With r2SCAN, we obtain for suolunite (Ca2Si2O5(OH)2·H2O) (space group Fdd2) (at 300 K) a κL,a of 1.6 W/mK, a κ_lat (b axis) of 1.6 W/mK and a lattice thermal conductivity along [001] of 1.6 W/mK.

Calculations on stibivanite (VSb₂O₅) (space group C2/c) (calculated at 300 K) with r2SCAN+U yield a κL,a of 2.4 W/mK, a κ_lat (b axis) of 0.96 W/mK and a lattice thermal conductivity along [001] of 5.1 W/mK.

Calculations on Sr₃Ge₂B₆O₁₆ (space group P1̄) (calculated at 300 K) with r2SCAN yield a lattice component of thermal conductivity (κl) of 3.4 W/mK, a phonon thermal conductivity of the isotopically pure crystal of 3.4 W/mK, a phonon thermal conductivity for a grain size of 100 nm of 2.6 W/mK, a phononic thermal diffusivity of 1.5 mm²/s, a CV of 2.29 MJ/(m³ K) and a heat-capacity-weighted mean anharmonic linewidth relative to frequency (%) of 1.7.

Calculations on magnesium manganese oxide (MgMn₅O₈) (space group I4̄m2) (calculated at 300 K) with r2SCAN+U yield a lattice component of thermal conductivity (κl) of 14 W/mK, a phonon thermal conductivity of the isotopically pure crystal of 14 W/mK, a phonon thermal conductivity for a grain size of 100 nm of 7.9 W/mK, a phononic thermal diffusivity of 4.9 mm²/s, a CV of 2.83 MJ/(m³ K) and a heat-capacity-weighted mean anharmonic linewidth relative to frequency (%) of 1.3.